First-principles data

Within r2SCAN+U+rVV10, monoclinic Ra₂MnCl₆ [P2₁/c, #14] is found to have a vibrational Helmholtz energy A_vib at 50 K of 23 meV per atom, a vibrational Helmholtz energy A_vib at 100 K of 17 meV per atom, a vibrational Helmholtz energy A_vib at 200 K of -8 meV per atom, a vibrational Helmholtz energy A_vib at 298 K of -44 meV per atom, a vibrational Helmholtz energy A_vib at 600 K of -199 meV per atom and a vibrational Helmholtz energy A_vib at 1000 K of -465 meV per atom.